{"formula": "Pt2Al with Pd on 6 of 16 Pt sites", "xc": "r2SCAN meta-GGA", "volume change on forming from the elements [%]": -5.97, "heat of formation [eV/atom]": -0.8870, "energy above competing phases [eV/atom]": -0.0064}
{"formula": "Y4Ga2O", "sg": "I4/mmm, #139", "xc": "r2SCAN meta-GGA", "energy above hull [meV/atom]": 69, "cohesive energy [eV/atom]": 4.89, "states at Fermi level [per eV per atom]": 0.25, "unenhanced Sommerfeld coefficient [mJ/(mol K²)]": 4.20, "density [g/cm³]": 5.26}
{"formula": "ScRhZnGa", "sg": "F-43m, #216", "xc": "r2SCAN meta-GGA", "energy above hull [meV/atom]": 104, "cohesive energy [eV/atom]": 4.12, "states at Fermi level [per eV per atom]": 0.33, "unenhanced Sommerfeld coefficient [mJ/(mol K²)]": 3.12, "density [g/cm³]": 7.76}
{"formula": "BaAgP", "sg": "P-6m2", "xc": "r2SCAN meta-GGA", "lowest optical phonon at the zone centre (negative if imaginary) [cm⁻¹]": 94.96, "mean linear thermal expansion coefficient at 300 K [10⁻⁶/K]": 15.12, "thermal expansion coefficient across the c axis at 300 K [10⁻⁶/K]": 13.43, "thermal expansion coefficient along the c axis at 300 K [10⁻⁶/K]": 18.49, "mean Grüneisen parameter at 300 K": 1.648, "heat capacity at constant pressure at 300 K [J/(mol K)]": 73.44}
{"formula": "Pd2CuAg2", "sg": "C2/c, #15", "xc": "r2SCAN meta-GGA", "energy above hull [meV/atom]": 62, "cohesive energy [eV/atom]": 3.60, "states at Fermi level [per eV per atom]": 0.31, "unenhanced Sommerfeld coefficient [mJ/(mol K²)]": 3.65, "density [g/cm³]": 10.74}
{"formula": "SrZrSi3O9", "sg": "P-6c2, #188", "xc": "r2SCAN meta-GGA", "isochoric heat capacity (50 K) [J/(mol K)]": 36, "isochoric heat capacity (100 K) [J/(mol K)]": 94, "isochoric heat capacity (200 K) [J/(mol K)]": 178, "isochoric heat capacity (298 K) [J/(mol K)]": 230, "isochoric heat capacity (600 K) [J/(mol K)]": 304, "isochoric heat capacity (1000 K) [J/(mol K)]": 330}
{"formula": "ZnNb6Te8", "sg": "P-3, #147", "xc": "r2SCAN meta-GGA", "energy above hull [meV/atom]": 81, "cohesive energy [eV/atom]": 4.34, "states at Fermi level [per eV per atom]": 0.44, "unenhanced Sommerfeld coefficient [mJ/(mol K²)]": 15.6, "density [g/cm³]": 7.43, "formation energy with spin-orbit coupling [eV/atom]": -0.450}
{"formula": "Hf3Pt2CuZn3", "sg": "P-62m, #189", "xc": "r2SCAN meta-GGA", "energy above hull [meV/atom]": 0.0, "cohesive energy [eV/atom]": 5.00, "states at Fermi level [per eV per atom]": 0.60, "unenhanced Sommerfeld coefficient [mJ/(mol K²)]": 12.69, "density [g/cm³]": 13.16, "formation energy with spin-orbit coupling [eV/atom]": -0.700}
{"formula": "Th2CuC2", "sg": "I4/mmm, #139", "xc": "r2SCAN meta-GGA", "energy above hull [meV/atom]": 0.0, "cohesive energy [eV/atom]": 6.58, "states at Fermi level [per eV per atom]": 0.46, "unenhanced Sommerfeld coefficient [mJ/(mol K²)]": 5.45, "density [g/cm³]": 10.21, "formation energy with spin-orbit coupling [eV/atom]": -0.382}
{"formula": "MnCoRh6", "sg": "P4/mmm, #123", "xc": "r2SCAN meta-GGA", "energy above hull [meV/atom]": 29, "cohesive energy [eV/atom]": 5.17, "states at Fermi level [per eV per atom]": 1.07, "unenhanced Sommerfeld coefficient [mJ/(mol K²)]": 20.16, "density [g/cm³]": 11.3}
{"formula": "WMo2Si6", "sg": "C222, #21", "xc": "r2SCAN meta-GGA", "lowest optical phonon at the zone centre (negative if imaginary) [cm⁻¹]": 176.0, "mean linear thermal expansion coefficient at 300 K [10⁻⁶/K]": 6.868, "mean Grüneisen parameter at 300 K": 1.777, "heat capacity at constant pressure at 300 K [J/(mol K)]": 192.15, "entropy at 298.15 K [J/(mol K)]": 182.88}
{"formula": "Sm2NiGa9Ge2", "sg": "P4/nmm, #129", "xc": "r2SCAN meta-GGA", "energy above hull [meV/atom]": 47, "states at Fermi level [per eV per atom]": 0.22, "unenhanced Sommerfeld coefficient [mJ/(mol K²)]": 7.4, "density [g/cm³]": 7.24}
{"formula": "NiMnCr2O6", "sg": "R3, #146", "xc": "r2SCAN+U", "vibrational entropy (50 K) [J/(mol K)]": 3, "vibrational entropy (100 K) [J/(mol K)]": 20, "vibrational entropy (200 K) [J/(mol K)]": 78, "vibrational entropy (298 K) [J/(mol K)]": 139, "vibrational entropy (600 K) [J/(mol K)]": 284, "vibrational entropy (1000 K) [J/(mol K)]": 404}
{"formula": "Te-I", "xc": "r2SCAN+rVV10, quasi-harmonic to first order, at constant pressure, with the electrons' part, if any", "heat capacity at constant pressure at 300 K by r2SCAN [J/(mol K)]": 25.0, "experiment": "heat capacity 25.5 J/(mol K) (273 to 373 K, mean over range)"}
{"formula": "Ti2Co3IrIn2", "sg": "Pn-3m, #224", "case": "double counting: fixed, bands: r2scan, kelvin: 600", "xc": "r2SCAN+DMFT at 600 K with a fixed double counting", "magnetic ions' share of the states at the poorer edge of the gap by DMFT, taken as 0 if there is no gap or a wide band sets it [%]": 0.00, "electronic heat capacity coefficient by DMFT [mJ/(mol K²)]": 44.8}
{"formula": "Ca2NiCuSn4", "sg": "Amm2", "xc": "r2SCAN meta-GGA", "energy above hull [meV/atom]": 16, "cohesive energy [eV/atom]": 3.66, "states at Fermi level [per eV per atom]": 0.35, "unenhanced Sommerfeld coefficient [mJ/(mol K²)]": 6.64, "density [g/cm³]": 6.01, "formation energy with spin-orbit coupling [eV/atom]": -0.436}
{"formula": "Hf3MoN6", "sg": "Ibca, #73", "xc": "PET-MAD, harmonic, on a structure that the potential relaxed and DFT didn't", "ratio of the lowest phonon gap's upper edge to its lower (1 if there is no gap) by a learned potential": 1.03, "zero-point energy by a learned potential [meV per atom]": 71.1, "vibrational entropy at 298 K by a learned potential [J/(mol K)]": 191}
{"formula": "KCu(CO3)F", "sg": "Pmc21", "xc": "r2SCAN meta-GGA", "vibrational entropy (50 K) [J/(mol K)]": 13.3, "vibrational entropy (100 K) [J/(mol K)]": 46.2, "vibrational entropy (200 K) [J/(mol K)]": 107.1, "vibrational entropy (298 K) [J/(mol K)]": 152.6, "vibrational entropy (600 K) [J/(mol K)]": 249.9, "vibrational entropy (1000 K) [J/(mol K)]": 331.1}
{"formula": "Zr2ScIr6Co3", "sg": "C2/m, #12", "xc": "PBEsol+DMFT", "electronic heat capacity coefficient γ [mJ/(mol K²)]": 55.78}
{"formula": "Ti2TaBi", "sg": "P4/mmm", "xc": "PET-OMAD-S (machine-learned potential)", "lowest optical phonon at the zone centre (negative if imaginary) [cm⁻¹]": 97.29, "mean linear thermal expansion coefficient at 300 K [10⁻⁶/K]": 11.92, "thermal expansion coefficient across the c axis at 300 K [10⁻⁶/K]": 6.558, "thermal expansion coefficient along the c axis at 300 K [10⁻⁶/K]": 22.66, "mean Grüneisen parameter at 300 K": 1.902, "heat capacity at constant pressure at 300 K [J/(mol K)]": 97.04}
{"formula": "CsIn2SbAs", "sg": "Pmmn, #59", "case": "temperature: 300", "xc": "PET-MAD, anharmonic (SCPH), at 300 K, on a structure that the potential relaxed and DFT didn't", "volume at 300 K by SCPH in a learned potential [Å³ per atom]": 35.55, "vibrational entropy at 300 K by SCPH in a learned potential [J/(mol K)]": 253.5}
{"formula": "InSb2Te", "sg": "C2/m, #12", "xc": "r2SCAN+rVV10", "energy above hull [meV/atom]": 90, "cohesive energy [eV/atom]": 2.82, "states at Fermi level [per eV per atom]": 0.36, "unenhanced Sommerfeld coefficient [mJ/(mol K²)]": 3.40, "density [g/cm³]": 6.81, "formation energy with spin-orbit coupling [eV/atom]": -0.128}
{"formula": "Y2MgAg", "sg": "P4/mmm, #123", "xc": "r2SCAN meta-GGA", "energy above hull [meV/atom]": 35, "cohesive energy [eV/atom]": 3.39, "states at Fermi level [per eV per atom]": 0.56, "unenhanced Sommerfeld coefficient [mJ/(mol K²)]": 5.24, "density [g/cm³]": 5.06}
{"formula": "a-Si79N16H5 (at.%, density 2.418 g/cm³)", "xc": "r2SCAN+rVV10", "remark": "a learned potential made the glass", "vibrational entropy at 300 K [k_B per atom]": 2.07, "zero-point energy [meV/atom]": 78.9}